Computed values

crystal  space group  method  result
Ba₃ZnSb₂O₉  P3̄m1, No. 164  r²SCAN  298 K rms displacement ⟨u_c²⟩^(1/2) of barium atoms 0.073 angstrom; rms vibrational amplitude of barium in a direction perpendicular to c at 298 K 0.073 angstrom; 298 K rms displacement ⟨u_c²⟩^(1/2) of zinc atoms 0.079 angstrom; rms vibrational amplitude of zinc in a direction perpendicular to c at 298 K 0.078 angstrom; 298 K rms displacement ⟨u_c²⟩^(1/2) of antimony atoms 0.051 angstrom; rms vibrational amplitude of antimony in a direction perpendicular to c at 298 K 0.054 angstrom
V₆WMo₅  Immm, No. 71  r²SCAN  ρλ along the worst axis 7.65 ×10⁻¹⁶ Ω m²